formula	space group	case	theory	result
UNb2O6	C2/m	-	r2SCAN+U	ΔE_hull 43 meV/atom; mass density 7.24 g/cm³
Ta5W4Zn(101) slab	P4/mmm, tetragonal	12.7 Å thick film	HSE	DOS within ~0.2 eV of EF 0.489 states/eV per atom
BiCuOTe	P4/nmm	(102) surface, ending in CuO over Te	r²SCAN	outward relaxation of surface O atoms relative to the slab center -0.28 Å; outward relaxation of surface Cu atoms relative to the slab center -0.94 Å
SnHfS2Se2	C2, monoclinic	-	HISS	computed lowest direct bandgap 1.738 eV
CrRuO4	I41md, tetragonal	-	HSE	largest sphere-integrated Cr moment magnitude 2.32 μ_B; largest sphere-integrated Ru moment magnitude 1.47 μ_B; largest sphere-integrated O moment magnitude 0.23 μ_B
KBiGe2Cl8	P-1	-	r2SCAN+rVV10	centroid of the occupied Ge 4s PDOS (E_VBM = 0) -5.44 eV; germanium 4p occupation number per atom 1.6; chlorine 3p occupation number per atom 5.4; centroid of the occupied Cl 3p PDOS (E_VBM = 0) -2.30 eV
vertical Bi2Te3/PbI2 heterostructure of monolayers	-	-	r2SCAN+rVV10	areal binding energy 10.17 meV/Å^2; interfacial distance 3.734 Å
YZn3As3	Pnma, orthorhombic	-	r2SCAN + spin-orbit coupling	valence-band spin splitting 0.00 meV; α (VB spin splitting) 0.00 eV Å; conduction band spin-splitting energy 0.00 meV; conduction-band spin-splitting constant α 0.00 eV Å
MgAcSnBr	R-3m, rhombohedral	-	LDA	computed lowest direct bandgap 0.857 eV
Al2SiTe	I-42d, tetragonal	-	r2SCAN+rVV10	elastic tensor component C11 89.0 GPa; elastic tensor component C12 44.8 GPa; elastic tensor component C13 44.3 GPa; elastic tensor component C33 93.2 GPa; elastic tensor component C44 41.3 GPa; elastic tensor component C66 41.9 GPa
ordered W0.5Mo0.5O3	Pm, monoclinic	nanosheet, 2-layer slab	r2SCAN+rVV10	cleavage energy Ecl 0.46 J/m^2
Sr2InGaO5	Cmc21, orthorhombic	-	r²SCAN	frequency of the strongest Raman-active phonon 510 1/cm; percentage contribution of the strongest mode to the total integrated Raman intensity 14; Raman efficiency (strongest line) 28 ×10⁻⁹ per cm per sr; total Raman scattering efficiency 190 ×10⁻⁹ per cm per sr; average electronic dielectric constant 3.84